Computed values

When Sr2CaSb2 [P-3m1] is calculated with r2SCAN+rVV10, the volume of the unit cell is 181.6 Å³ and the number of formula units Z is 1. When CaAl2S4 [I-4] is calculated with DFT-PBEsol, the unit cell volume (Z = 2) is 308.1 Å³. We ran DFT (r2SCAN) on MoVC2 [P-3m1] and found that its unit cell volume is 39.60 Å³, its number of formula units Z is 1 and its volume per atom is 9.901 Å³. We ran DFT (r2SCAN) on LiSiSe2 [P-1] and found that its unit cell volume (Z = 6) is 545.8 Å³. When SrPtPb [P6_3/mmc] is calculated with DFT-PBEsol (remark: doubtful: it relaxed to a cell whose proportions differ from the given one's by over 8%), the unit cell volume is 150.9 Å³ and the number of atoms in the cell is 6. We ran r2SCAN0 on double perovskite Ba2LuTaO6 and found that its cell volume (Z = 4) is 583.2 Å³. When Zr2Ti3N5 [C2/m] is calculated with SevenNet-l3i5 (machine-learned potential), the unit cell volume is 214.5 Å³ and the number of atoms in the cell is 20. We ran DFT-PBEsol on PaRu2In [Fm-3m] and found that its volume of the conventional unit cell (Z = 4) is 287.7 Å³ and its volume per atom is 17.98 Å³. When In4N3As [P3m1] is calculated with DFT-PBEsol, the cell volume (8 atoms) is 144.5 Å³. We ran DFT (r2SCAN) on LiHS [P4/nmm] and found that its unit-cell volume is 102.6 Å³ and its number of atoms in the cell is 6. When Zr3MnPd12 [P4/mmm] is calculated with DFT (r2SCAN), the unit cell volume is 251.7 Å³, the number of atoms in the cell is 16 and the volume per atom is 15.73 Å³. When Ca2CoWO6 [P2_1/c] is calculated with r2SCAN+U, the unit cell volume (Z = 2) is 233.0 Å³. We ran MACE-MPA-0 (machine-learned potential) on PbSnO3 [R32] and found that its unit cell volume (hexagonal axes) is 463.3 Å³ and its number of formula units Z is 6. We ran DFT-PBE on Al2Zr2O5S2 [I4/mmm] and found that its unit cell volume (22 atoms) is 289.3 Å³. We ran DFT (r2SCAN) on SrIrO4 [Cmc2_1] and found that its unit cell volume (Z = 4) is 317.8 Å³. When Pd3Sn2As [Cmc2_1] is calculated with DFT (r2SCAN), the conventional cell volume (24 atoms) is 454.8 Å³. When CsNa5As2 [P3m1] is calculated with DFT-PBEsol, the volume of the conventional unit cell (8 atoms) is 240.8 Å³. We ran DFT-PBEsol on TiNiSi2 [P4/nmm] and found that its cell volume is 104.1 Å³ and its number of formula units Z is 2. We ran rev-vdW-DF2 on CdMoTeO6 [P-42_1m] and found that its conventional cell volume is 254.7 Å³ and its number of formula units Z is 2. We ran PET-OMat-S+D3(BJ) (machine-learned potential) on In3AlAs2P2 [Amm2] and found that its unit-cell volume (16 atoms) is 407.8 Å³ and its volume per atom is 25.49 Å³. We ran HSEsol on Ge4AsP3 [I4mm] and found that its unit-cell volume is 285.6 Å³ and its number of formula units Z is 2. We ran PET-MAD-S 1.6 (machine-learned potential) on AlB2P3 [P3m1] and found that its unit cell volume is 171.0 Å³ and its number of atoms in the cell is 12. When LuBi2ReO8 [C2] is calculated with DFT (r2SCAN), the volume of the unit cell is 509.0 Å³, the number of atoms in the cell is 24 and the volume per atom is 21.21 Å³. We ran DFT-PBEsol on PuBr3 [P6_3/m] and found that its cell volume V (Z = 2) is 224.5 Å³.